Computed values

With r²SCAN+rVV10, we obtain for C7H12O6 (space group P21) a unit-cell volume of 390.0 Å³ and a number of formula units Z of 2.